Computed values

r2SCAN+rVV10 with HSE06 band edges predicts that an Ag3Sn(100) [Pmmn]/gadolinium scandate (001) [Pnma] stack (remark: this method failed a lab check: a barrier's change between two metals on one substrate; 4f levels left out) has an n-SBH of 3.24 eV and a p-SBH of 3.04 eV.